formula  symmetry  method  result
Cs2Pt3Ge4  I4/mmm  r²SCAN+rVV10  unit cell volume 431.8 Å³; number of atoms in the cell 18
hexagonal PtAu  P-6m2  PET-MAD-S 1.6 (machine-learned potential)  unit cell volume (2 atoms) 32.98 Å³; volume per atom 16.49 Å³